First-principles data

Formula & Symmetry & System & Functional & Remark & Result & observed \\
\hline
CaPt4In6 & I-42m & - & DFT (r2SCAN) & - & magnetization M 0.00 μ_B/atom & - \\
In$_{0.0625}$Al$_{0.9375}$As$_{0.3125}$P$_{0.6875}$/GaP on Al$_{0.5625}$Ga$_{0.4375}$P(110) & - & - & HSE06 with spin–orbit coupling & - & CBM of GaP relative to In$_{0.0625}$Al$_{0.9375}$As$_{0.3125}$P$_{0.6875}$ 0.593 eV; VBM of In$_{0.0625}$Al$_{0.9375}$As$_{0.3125}$P$_{0.6875}$ relative to GaP -0.216 eV; calculated bandgap of In$_{0.0625}$Al$_{0.9375}$As$_{0.3125}$P$_{0.6875}$ 1.83 eV; calculated bandgap of GaP 2.21 eV & - \\
chalcopyrite copper gallium telluride & - & Ni on the Cu site, optimal growth conditions for forming the defect & r2SCAN+rVV10 with HSE06 band edges & - & formation energy for E$_{F}$ in the middle of the band gap 0.55 eV & - \\
1T-Nb$_{2}$CS$_{2}$ & - & +0.75% [1-100]/[0001] shear strain & optB88-vdW & - & calculated bandgap 0.00 eV & unstrained Nb2CS2 (MXene): band gap 0 eV (a metal, no gap) \\
BaPtInSn$_{2}$ & Imm2, #44 & - & DFT (PBEsol) & - & lowest ω$_{opt}$(Γ) (< 0 if imaginary) 48.45 cm⁻¹; e-ph coupling constant 0.437; 300 K electron mean free path 7.644 nm & - \\
CsNa2BiSe4 & I-42m & - & DFT (r2SCAN) & - & lowest ω$_{opt}$(Γ) (< 0 if imaginary) 33.65 cm⁻¹ & - \\
RbNaAgAs & P2$_{1}$/m, #11 & - & r2SCAN+rVV10 shifted to the HSE06 gap & - & long-wavelength limit of the optical refractive index n$_{∞}$ 2.75; ε$_{inf}$ 7.55; real refractive index (589 nm) 3.20; Δn(λ → ∞) 0.580; birefringence at 589 nm 0.669; absorption threshold for vertical transitions at α = 1 μm⁻¹ 1.75 eV & - \\
CuNi$_{2}$TeO$_{6}$ & P1, #1 & T = 300 K & r2SCAN+U & - & κ$_{lat}$ 8.4 W m⁻¹ K⁻¹; k$_{L}$ (no isotope scattering) 8.4 W m⁻¹ K⁻¹; lattice contribution to the thermal conductivity with 100 nm grains 5.0 W m⁻¹ K⁻¹; phonon thermal diffusivity D$_{ph}$ 2.8 mm²/s; isochoric volumetric heat capacity 3.00 MJ/(m³ K); C$_{v}$-weighted anharmonic phonon linewidth as % of frequency 1.7 & - \\
MnScO$_{3}$ & P2$_{1}$/c, #14 & - & r2SCAN+U & without LO-TO splitting & highest Γ-point phonon frequency 634 cm⁻¹ & - \\
C$_{6}$H$_{8}$O$_{4}$ & P1, #1 & - & r2SCAN+rVV10 & - & minimum H–O interatomic distance 0.98 Å; minimum C–H interatomic distance 1.08 Å; minimum C–O interatomic distance 1.21 Å & - \\
boron phosphide (BP) & R-3m, #166 & - & DFT (r2SCAN) & - & DOS effective mass m$_{d}$* of the conduction band 1.7 m0; effective conduction band density of states (300 K) 5.8e+19 cm^-3; splitting between the lowest and second-lowest conduction bands 0.29 eV; effective mass of holes 0.28 m0; m*$_{DOS}$,h 0.42 m0; effective valence band density of states (300 K) 6.9e+18 cm^-3 & - \\
In$_{2}$AsP & P-4m2, #115 & - & r2SCAN+rVV10 & - & shear modulus 31.1 GPa; elastic modulus (E) 80.5 GPa; Poisson's ratio (μ) 0.29; crystallographic density D$_{x}$ 5.20 g/cc; incompressibility K 65.2 GPa; universal anisotropic index 0.68 & - \\
Rb$_{4}$Sr$_{3}$UO$_{8}$ & R-3m, #166 & - & r2SCAN shifted to the HSE06 gap & - & refractive index at 589 nm (E ⊥ c) 1.87; refractive index along the c axis at 589 nm 1.82 & - \\
Fe$_{3}$Ni$_{2}$N & P4$_{1}$32, #213 & - & DFT (r2SCAN) & - & zz component of the Fe electric-field-gradient tensor in its principal axis system 3.15 ×10²¹ V/m²; Fe-site field-gradient asymmetry parameter 0.19; zz component of the Ni electric-field-gradient tensor in its principal axis system -0.37 ×10²¹ V/m²; Ni-site field-gradient asymmetry parameter 0.00; Ni quadrupolar coupling magnitude 1.46 MHz; highest-frequency Ni NQR line 0.732 MHz & - \\
PtTe$_{2}$F & C2/m, #12 & - & r2SCAN+rVV10 & - & pressure derivative of the band gap -138 meV/GPa; calculated band gap volume deformation potential 4.25 eV; calculated direct band gap deformation potential ∂E$_{g}$,dir/∂ln V 5.88 eV; incompressibility K 30.9 GPa & - \\
CaPd6As4 & P-6m2 & - & DFT (r2SCAN) & - & imaginary part of the dielectric constant due to interband transitions at 0.5 eV 89; imaginary part of the dielectric constant due to interband transitions at 0.75 eV 59; imaginary part of the dielectric constant due to interband transitions at 1 eV 42; imaginary part of the dielectric constant due to interband transitions at 1.25 eV 28; imaginary part of the dielectric constant due to interband transitions at 1.5 eV 20; imaginary part of the dielectric constant due to interband transitions at 2 eV 13 & - \\